Calculated properties

compound, space group, functional, result, expt.
Yb2Cu2In, P4/mbm, r2SCAN, E_coh per atom 3.21 eV/atom; N(E_F) 0.89 per eV per atom; unrenormalized Sommerfeld coefficient γ_0 10.45 mJ/(mol K²); mass density 9.32 g/cm^3; formation energy with SOC -0.383 eV/atom, -
Pu2Pt, Pnma, r2SCAN, E_coh per atom 4.79 eV/atom; N(E_F) 1.46 per eV per atom; unrenormalized Sommerfeld coefficient γ_0 10.32 mJ/(mol K²); mass density 14.84 g/cm^3; formation energy with SOC -0.681 eV/atom, -
In5Ge, Cmmm, r2SCAN, E_coh per atom 2.54 eV/atom; N(E_F) 0.44 per eV per atom; unrenormalized Sommerfeld coefficient γ_0 6.24 mJ/(mol K²); mass density 7.03 g/cm^3, -
In3Al, P4/mmm, r2SCAN, E_coh per atom 2.59 eV/atom; N(E_F) 0.42 per eV per atom; unrenormalized Sommerfeld coefficient γ_0 4.00 mJ/(mol K²); mass density 6.46 g/cm^3, -
Cr5Rh6Ga, Immm, r2SCAN, E_coh per atom 4.66 eV/atom; N(E_F) 0.77 per eV per atom; unrenormalized Sommerfeld coefficient γ_0 21.7 mJ/(mol K²); mass density 9.63 g/cm^3, -
TiRh2P12, C2/c, r2SCAN, E_coh per atom 4.25 eV/atom; N(E_F) 0.15 per eV per atom; unrenormalized Sommerfeld coefficient γ_0 5.2 mJ/(mol K²); mass density 4.39 g/cm^3, -
In7Te, Fm-3m, r2SCAN, E_coh per atom 2.40 eV/atom; N(E_F) 0.38 per eV per atom; unrenormalized Sommerfeld coefficient γ_0 7.12 mJ/(mol K²); mass density 6.91 g/cm^3; formation energy with SOC -0.019 eV/atom, -
SbAs3, Pmm2, r2SCAN, E_coh per atom 2.74 eV/atom; N(E_F) 0.08 per eV per atom; unrenormalized Sommerfeld coefficient γ_0 0.76 mJ/(mol K²); mass density 5.90 g/cm^3; formation energy with SOC 0.051 eV/atom, -
Ti6MnIn2, P-62m, r2SCAN, E_coh per atom 4.16 eV/atom; N(E_F) 0.34 per eV per atom; unrenormalized Sommerfeld coefficient γ_0 7.11 mJ/(mol K²); mass density 5.87 g/cm^3, -
YbCmS3, Cmcm, r2SCAN, E_coh per atom 5.09 eV/atom; N(E_F) 0.43 per eV per atom; unrenormalized Sommerfeld coefficient γ_0 1.21 ×10⁻⁴ k_B/K per atom; mass density 7.49 g/cm^3; total magnetic moment 6.07 μB per formula unit; formation energy with SOC -2.160 eV/atom, -
Li2UTiS4, P2/m, r2SCAN, E_coh per atom 4.81 eV/atom; N(E_F) 0.07 per eV per atom; unrenormalized Sommerfeld coefficient γ_0 1.20 mJ/(mol K²); mass density 4.71 g/cm^3; formation energy with SOC -1.664 eV/atom, -
V2Al3, C2/m, r2SCAN, E_coh per atom 4.30 eV/atom; N(E_F) 0.32 per eV per atom; unrenormalized Sommerfeld coefficient γ_0 3.80 mJ/(mol K²); mass density 4.24 g/cm^3, -
Cr5RhIr6, Immm, r2SCAN, E_coh per atom 5.71 eV/atom; N(E_F) 0.82 per eV per atom; unrenormalized Sommerfeld coefficient γ_0 23.3 mJ/(mol K²); mass density 15.37 g/cm^3; formation energy with SOC -0.242 eV/atom, -
Y3Pd7Ge4, C2/m, r2SCAN, E_coh per atom 4.92 eV/atom; N(E_F) 0.49 per eV per atom; unrenormalized Sommerfeld coefficient γ_0 16.2 mJ/(mol K²); mass density 8.71 g/cm^3, -
Mn3GeC, I4/mcm, r2SCAN, E_coh per atom 4.35 eV/atom; N(E_F) 0.31 per eV per atom; unrenormalized Sommerfeld coefficient γ_0 3.65 mJ/(mol K²); mass density 7.12 g/cm^3, -
CeRh, Cmcm, r2SCAN, E_coh per atom 5.50 eV/atom; N(E_F) 1.53 per eV per atom; unrenormalized Sommerfeld coefficient γ_0 7.22 mJ/(mol K²); mass density 9.32 g/cm^3, Sommerfeld coefficient 12.7 mJ/(mol K²) (extrapolated from above 6.5 K)
In8Sn3, C2/m, r2SCAN, E_coh per atom 2.57 eV/atom; N(E_F) 0.44 per eV per atom; unrenormalized Sommerfeld coefficient γ_0 11.3 mJ/(mol K²); mass density 7.20 g/cm^3; formation energy with SOC 0.062 eV/atom, -
NbNiP8, P-31c, r2SCAN, E_coh per atom 4.17 eV/atom; N(E_F) 0.25 per eV per atom; unrenormalized Sommerfeld coefficient γ_0 6.0 mJ/(mol K²); mass density 4.33 g/cm^3, -
ScAuAl, Pnma, r2SCAN, E_coh per atom 4.50 eV/atom; N(E_F) 0.52 per eV per atom; unrenormalized Sommerfeld coefficient γ_0 3.69 mJ/(mol K²); mass density 8.06 g/cm^3; formation energy with SOC -0.861 eV/atom, -
In8Bi, I4/mmm, r2SCAN, E_coh per atom 2.36 eV/atom; N(E_F) 0.45 per eV per atom; unrenormalized Sommerfeld coefficient γ_0 9.54 mJ/(mol K²); mass density 7.61 g/cm^3; formation energy with SOC 0.025 eV/atom, -
In14GaBi, P4/mmm, r2SCAN, E_coh per atom 2.39 eV/atom; N(E_F) 0.43 per eV per atom; unrenormalized Sommerfeld coefficient γ_0 16.2 mJ/(mol K²); mass density 7.43 g/cm^3; formation energy with SOC 0.032 eV/atom, -
LiCe3Pa3S8, R-3m, r2SCAN, E_coh per atom 5.76 eV/atom; N(E_F) 0.36 per eV per atom; unrenormalized Sommerfeld coefficient γ_0 12.6 mJ/(mol K²); mass density 6.40 g/cm^3; formation energy with SOC -2.022 eV/atom, -
YbMnSi, Pnma, r2SCAN, E_coh per atom 3.87 eV/atom; N(E_F) 0.71 per eV per atom; unrenormalized Sommerfeld coefficient γ_0 4.98 mJ/(mol K²); mass density 7.41 g/cm^3; formation energy with SOC -0.583 eV/atom, -
V4CrAl3, Pmmn, r2SCAN, E_coh per atom 4.29 eV/atom; N(E_F) 0.73 per eV per atom; unrenormalized Sommerfeld coefficient γ_0 13.84 mJ/(mol K²); mass density 4.89 g/cm^3, -
In3Sn, C2/m, r2SCAN, E_coh per atom 2.56 eV/atom; N(E_F) 0.45 per eV per atom; unrenormalized Sommerfeld coefficient γ_0 4.28 mJ/(mol K²); mass density 7.23 g/cm^3; formation energy with SOC 0.059 eV/atom, -
Hf2MnIr, Fm-3m, r2SCAN, E_coh per atom 6.38 eV/atom; N(E_F) 0.14 per eV per atom; unrenormalized Sommerfeld coefficient γ_0 1.32 mJ/(mol K²); mass density 15.22 g/cm^3; formation energy with SOC -0.629 eV/atom, -
Nb3Mn8Ru, P3m1, r2SCAN, E_coh per atom 4.33 eV/atom; N(E_F) 0.58 per eV per atom; unrenormalized Sommerfeld coefficient γ_0 16.4 mJ/(mol K²); mass density 7.92 g/cm^3, -
Co2In9, P2_1/c, r2SCAN, E_coh per atom 2.79 eV/atom; N(E_F) 0.36 per eV per atom; unrenormalized Sommerfeld coefficient γ_0 9.2 mJ/(mol K²); mass density 8.24 g/cm^3, -
CaFeIn5, P4/mmm, r2SCAN, E_coh per atom 2.87 eV/atom; N(E_F) 0.46 per eV per atom; unrenormalized Sommerfeld coefficient γ_0 7.56 mJ/(mol K²); mass density 6.75 g/cm^3, -
Ce6Am4O19, Cm, r2SCAN, E_coh per atom 6.51 eV/atom; N(E_F) 0.26 per eV per atom; unrenormalized Sommerfeld coefficient γ_0 18.0 mJ/(mol K²); mass density 8.70 g/cm^3; formation energy with SOC -3.550 eV/atom, -
ZrMnAl, Imma, r2SCAN, E_coh per atom 4.59 eV/atom; N(E_F) 0.68 per eV per atom; unrenormalized Sommerfeld coefficient γ_0 4.77 mJ/(mol K²); mass density 5.51 g/cm^3, -
TaVAl2, I4/mmm, r2SCAN, E_coh per atom 5.22 eV/atom; N(E_F) 0.46 per eV per atom; unrenormalized Sommerfeld coefficient γ_0 4.36 mJ/(mol K²); mass density 7.74 g/cm^3; formation energy with SOC -0.272 eV/atom, -